First-principles data

| Compound | Space group | Method | Remark | Result |
|---|---|---|---|---|
| rhombohedral CsGd(SO4)2 | R32 | DFT-r2SCAN | - | E_hull 12 meV/atom; E_coh 5.00 eV per atom; volumetric mass density 3.90 g cm⁻³ |
| orthorhombic MnFe2Cl6 | Ibam | r²SCAN+U+rVV10 | - | E_hull 86 meV/atom; volumetric mass density 3.16 g cm⁻³ |
| NaTl2HoI6 | R3 | r²SCAN+rVV10 | 4f levels left out | E_hull 27 meV/atom; volumetric mass density 5.47 g cm⁻³; heat of formation with spin-orbit effects included -1.159 eV per atom |
| BaZrF6 | R-3 | DFT-r2SCAN | - | E_hull 37 meV/atom; E_coh 5.76 eV per atom; volumetric mass density 4.78 g cm⁻³ |
| monoclinic Sr3SeO6 | Cc | DFT-r2SCAN | - | E_hull 0.0 meV/atom; E_coh 4.81 eV per atom; volumetric mass density 5.40 g cm⁻³ |
| monoclinic NaCu(SO4)F | C2/c | r²SCAN+U | - | E_hull 0.0 meV/atom; volumetric mass density 3.61 g cm⁻³ |
| tetragonal ThNCl | P4/nmm | DFT-r2SCAN | - | E_hull 0.0 meV/atom; E_coh 6.45 eV per atom; volumetric mass density 7.98 g cm⁻³; heat of formation with spin-orbit effects included -2.435 eV per atom |
| orthorhombic Ca3Ni2O7 | Cmc21 | DFT-r2SCAN | - | E_hull 61 meV/atom; E_coh 5.03 eV per atom; volumetric mass density 4.48 g cm⁻³ |
| CaCdSi2O6 | P-1 | DFT-r2SCAN | - | E_hull 0.0 meV/atom; E_coh 5.78 eV per atom; volumetric mass density 3.90 g cm⁻³ |
| orthorhombic Sr3CaCu4O8 | Pmmm | DFT-r2SCAN | - | E_hull 17 meV/atom; E_coh 4.80 eV per atom; volumetric mass density 5.56 g cm⁻³ |
| C12H16Cl2CuN4O8 | P-1 | r²SCAN+rVV10 | - | E_hull 565 meV/atom; E_coh 4.30 eV per atom; volumetric mass density 1.97 g cm⁻³ |
| monoclinic Sr3Mn2PuO9 | C2/m | r²SCAN+U | - | E_hull 52 meV/atom; volumetric mass density 6.60 g cm⁻³; heat of formation with spin-orbit effects included -2.840 eV per atom |